According to DFT (r2SCAN), YIn₂Sc₃Pd₆ (space group Immm, #71) has a Debye temperature (elastic) of 260.2 K.

According to hybrid DFT (HSE06), ordered Sn₀.₅Si₀.₅O₂ (space group Pnc2, #30) has a Debye temperature (elastic) of 534.0 K.

At the PET-MAD-S 1.6+D3(BJ) (machine-learned potential) level, Ga5PAs3Sb (space group Imm2) shows a Debye temperature (elastic) of 322.3 K.

At the PET-MAD-S 1.6 (machine-learned potential) level, KVBrCl₅ (space group Imm2, #44) shows a Debye temperature (elastic) of 205.1 K.

At the PET-OMAD-S (machine-learned potential) level, HfV₂MoN₂ (space group Imm2, #44) (remark: doubtful: it relaxed to a cell whose proportions differ from the given one's by over 8%) shows a Debye temperature (elastic) of 484.2 K.

At the DFT (r2SCAN) level, indium(I) sulfide (space group P2₁/m, #11) shows a Debye temperature (elastic) of 225.1 K.

At the DFT (PBEsol) level, ordered Sc₀.₂₅Ga₀.₅Al₀.₂₅N (space group P3m1, #156) shows a Debye temperature (elastic) of 581.2 K.

At the DFT (PBEsol) level, CaMgAuAl (space group Cmc21) shows a Debye temperature (elastic) of 272.8 K.

According to DFT (PBEsol), Pd6Au5Al (space group Immm) has a Debye temperature (elastic) of 220.1 K.

At the DFT (PBEsol) level, RbK₂OCl (space group P4/mbm, #127) shows a Debye temperature (elastic) of 233.7 K.

At the DFT (PBEsol) level, Ca₃PIBr₂ (space group P4/mmm, #123) shows a Debye temperature (elastic) of 278.7 K.

According to DFT (PBEsol), lithium aluminum selenide (space group R-3m, #166) has a Debye temperature (elastic) of 373.2 K.

According to DFT (PBEsol), Cd₃SbBr₃ (space group Pm, #6) has a Debye temperature (elastic) of 108.9 K.

According to DFT (r2SCAN), Nb₃VCo₂Si₄ (space group C2, #5) has a Debye temperature (elastic) of 609.9 K.

At the DFT (PBEsol) level, BaLiCuSi (space group R3m, #160) shows a Debye temperature (elastic) of 268.6 K.